NiCoMnF6 (space group P42nm); r2SCAN+U; average on-site IFC (Ni) 228 N/m; average on-site IFC (Co) 205 N/m; average on-site IFC (Mn) 173 N/m; average on-site IFC (F) 113 N/m
triclinic C20H14F4I2N4O2 (space group P-1, No. 2); r2SCAN+rVV10; formation energy relative to the convex hull 325 meV/atom; cohesive energy 4.99 eV atom⁻¹; density 2.14 g/cm³; formation energy per atom including spin-orbit coupling -0.243 eV atom⁻¹
Sn15IrTe16 (space group Im-3m); r2SCAN+rVV10; shear modulus 28 GPa; elastic modulus (E) 69 GPa
Rb2Cr2US6 (space group C2/m); r2SCAN+rVV10; principal component of the electric field gradient at the rubidium site -8.42 ×10²¹ V/m²; EFG asymmetry parameter η at the Rb site 0.13; unsigned quadrupole coupling constant (QCC) of Rb 27.2 MHz; highest nuclear quadrupole resonance frequency of rubidium 13.6 MHz; principal component of the electric field gradient at the chromium site -0.71 ×10²¹ V/m²; EFG asymmetry parameter η at the Cr site 0.59